Computed values

LaNiGa₂ in R3̄m, #166
functional: r2SCAN
heat of formation: -0.6 eV per atom

UPdGe in Pnma, #62
functional: r2SCAN
heat of formation: -0.7 eV per atom

Nb₂Sn₃Te₁₀ in P3̄m1, #164
functional: LAK
remark: doubtful: it includes the strain energy of another functional's geometry
heat of formation: -0.1 eV per atom

antifluorite Mg₂Pb
functional: r2SCAN, corrected for spin-orbit coupling
heat of formation: -0.2 eV per atom
expt.: formation enthalpy = -52.72 kJ/mol, or -0.1821 eV/atom (antifluorite, 300 K)

NiV5(PO4)6 in P1
functional: r2SCAN+U
heat of formation: -2.4 eV per atom

BaSr₂CoF₈ in P2/m, #10
functional: r2SCAN+U
heat of formation: -3.7 eV per atom

MgGa2SeSTe2 in P1
functional: r2SCAN
heat of formation: -0.8 eV per atom

YNiAl in P6̄2m, #189
functional: r2SCAN
heat of formation: -0.6 eV per atom

LaSc3As4Te4 in Pm
functional: MACE-MPA-0 (machine-learned potential)
heat of formation: -1.0 eV per atom

IrGe₂ in Fm3̄m, #225
functional: MS0
heat of formation: -0.3 eV per atom

MgFeAs in P4/nmm, #129
functional: r2SCAN
heat of formation: -0.4 eV per atom

Ba₁₆CuAl₆NbSb₈S₄₀ in Cm, #8
functional: HSEsol
heat of formation: -1.5 eV per atom

Pb₂Zr₃Se₈ in C2/m, #12
functional: r2SCAN+rVV10
heat of formation: -1.2 eV per atom

Ba₂PtNiSb₂ in P6̄m2, #187
functional: rev-vdW-DF2
remark: doubtful: it includes the strain energy of another functional's geometry
heat of formation: -0.8 eV per atom

TaAs in P63/mmc
functional: r2SCAN
heat of formation: -0.2 eV per atom

Ca₂WMoO₆ in P2₁/c, #14
functional: r2SCAN+U
heat of formation: -2.7 eV per atom